First-principles data

compound & space group & case & method & result \\
\hline
UCs2S2Cl4 & C2/m & - & r2SCAN+rVV10 & quadrupole coupling size (Cl) 10.2 MHz; highest NQR line (Cl) 5.74 MHz \\
MnGe2Te4 & R-3m & - & r2SCAN+rVV10 & vibrational free energy (50 K) 20 meV/atom; vibrational free energy (100 K) 13 meV/atom; vibrational free energy (200 K) -14 meV/atom; vibrational free energy (298 K) -53 meV/atom; vibrational free energy (600 K) -217 meV/atom; vibrational free energy (1000 K) -494 meV/atom \\
AgBa2NaBr6 & R3 & - & AM05 & volume 35.0 Å³ per atom \\
CrPrTeO6 & P-31c & - & r2SCAN+U & elastic constant (C11) 272 GPa; elastic constant (C12) 127 GPa; elastic constant (C13) 101 GPa; elastic constant (C33) 192 GPa; elastic constant (C44) 76.1 GPa; elastic constant (C15) 28.6 GPa \\
Zn7Nb6 & R-3m & neutral niobium vacancy, site 6c at 0 0 0.35, Nb-rich & DFT (r2SCAN) & unrelaxed formation energy 2.84 eV; change of net moment 0.0 μB \\
SrIrF6 & C2/m & - & DFT (r2SCAN) & mean electron effective mass 23.00 electron masses \\
calcite CaCO3 & R-3c & - & DFT (r2SCAN) & electron Frohlich coupling 6.42; hole Frohlich coupling 8.87; mean longitudinal polar phonon 50 meV \\
SrAt2·2H2O & C2/c & - & r2SCAN shifted to the HSE06 gap+SOC & calculated onset above band gap 0.25 eV; onset of direct absorption at 10 per μm 3.95 eV; direct absorption at 589 nm 0.00 per μm; efficiency of an ideal solar cell 0.5 μm thick by direct absorption 10.0 % \\